Computed values

Compound  Symmetry  Theory  Magnitude of the Cu spin magnetic moment with spin-orbit coupling [μ_B]
C10H8Br2CuI2N2  C2/c  r2SCAN+rVV10  0.52